Computed values

r2SCAN+U gives Sr3TiV2O9 (No. 5) a Cv(50 K) of 46 J/(mol K), a Cv(100 K) of 130 J/(mol K), a Cv(200 K) of 242 J/(mol K), a Cv(298 K) of 297 J/(mol K), a Cv(600 K) of 351 J/(mol K) and a Cv(1000 K) of 364 J/(mol K). PBEsol+DMFT predicts that Sc3RuGa2Al3 (No. 189) has an electronic specific heat coefficient of 10.296 mJ/(mol K²). DFT (r2SCAN) predicts that hexagonal pentatitanium trisilicide (Ti5Si3) has a Cv(50 K) of 16.8 J/(mol K), a Cv(100 K) of 74.4 J/(mol K), a Cv(200 K) of 146.4 J/(mol K), a Cv(298 K) of 172.0 J/(mol K), a Cv(600 K) of 192.0 J/(mol K) and a Cv(1000 K) of 196.8 J/(mol K). When Ti5Si3 (P63/mcm) is measured, the heat capacity is 187 J/(mol K) (298.15 K). DFT (r2SCAN) gives Mg4Ni3Cu (P4/mmm) an E_hull of 64 meV per atom, a cohesive energy of the solid of 3.16 eV/atom, a D(EF) of 0.42 per eV per atom, a bare electronic specific heat coefficient γ of 7.92 mJ/(mol K²) and a ρ of 4.96 g/cm³. DFT (r2SCAN) predicts that TaPt4Zn3 (No. 123) has an E_hull of 9 meV per atom, a cohesive energy of the solid of 5.04 eV/atom, a D(EF) of 0.29 per eV per atom, a bare electronic specific heat coefficient γ of 5.44 mJ/(mol K²), a ρ of 16.37 g/cm³ and a formation energy E_f calculated with spin–orbit coupling (SOC) of -0.629 eV/atom. DFT (r2SCAN) predicts that Pt2Zn13 (No. 2) has an E_hull of 51 meV per atom, a cohesive energy of the solid of 2.25 eV/atom, a D(EF) of 0.21 per eV per atom, a bare electronic specific heat coefficient γ of 7.5 mJ/(mol K²), a ρ of 9.49 g/cm³ and a formation energy E_f calculated with spin–orbit coupling (SOC) of -0.206 eV/atom. DFT (r2SCAN) gives W2FeIr9 (No. 123) an E_hull of 0.0 meV per atom, a cohesive energy of the solid of 7.35 eV/atom, a D(EF) of 0.34 per eV per atom, a bare electronic specific heat coefficient γ of 9.7 mJ/(mol K²), a ρ of 20.82 g/cm³ and a formation energy E_f calculated with spin–orbit coupling (SOC) of -0.286 eV/atom. r2SCAN+rVV10, harmonic predicts that Sr5Ge2Te2 (No. 64) has a ratio of upper to lower edge energy of the lowest-energy phonon gap with the r2SCAN meta-GGA (taken as 1 if gapless) of 1, a zero-point energy (ZPE) calculated with r2SCAN of 19.9 meV per atom and a lattice vibrational entropy (r2SCAN, T = 298 K) of 387.9 J/(mol K).